Within HSE06, Ba<sub>2</sub>CuFe<sub>2</sub>F<sub>14</sub> [C2/c] is found to have a computed lowest direct bandgap of 0.14 eV.
PbMnO(BO<sub>3</sub>) [Pnma] was studied in r2SCAN+U, where its B 2p orbital occupancy per atom equals 1.0, its normalized first moment of the occupied B 2p projected density of states about the VBM equals -5.79 eV, its O 2p orbital occupancy per atom equals 5.0 and its normalized first moment of the occupied O 2p projected density of states about the VBM equals -4.31 eV.
Within r2SCAN, Mg<sub>2</sub>SiO<sub>4</sub> [Cmc2<sub>1</sub>] (at a temperature of 600 K) is found to have a frequency below which phonons contribute 50% of κ<sub>L</sub> in 100 nm grains of 156 1/cm and a frequency below which phonons contribute 90% of κ<sub>L</sub> in 100 nm grains of 484 1/cm.
Valence-band holes in ordered MgTe<sub>0.75</sub>S<sub>0.25</sub> [Pmn2<sub>1</sub>] was studied in r2SCAN+SOC, where its thermoelectric power (TEP) at 600 K with doping of 1e+18 per cubic centimetre equals 693 μV K⁻¹, its thermoelectric power (TEP) at 600 K with doping of 1e+19 per cubic centimetre equals 495 μV K⁻¹, its thermoelectric power (TEP) at 600 K with doping of 1e+20 per cubic centimetre equals 301 μV K⁻¹ and its thermoelectric power (TEP) at 600 K with doping of 1e+21 per cubic centimetre equals 126 μV K⁻¹.